First-principles data

| crystal | space group | theory | electrons' distance to the next band at their edge [eV] | holes' least distance to the next band, among the states near their edge [eV] | hole mass in the lightest direction [mₑ] | hole mass in the heaviest direction [mₑ] | distance from the holes' edge to the other spin's [eV] | holes' distance to the next band at their edge [eV] |
|---|---|---|---|---|---|---|---|---|
| Hf3 Li4 S8 | R$\bar{3}$m | r²SCAN+rVV10 | 0.01 | 0.34 | 0.89 | 1.60 | 0.00 | 0.71 |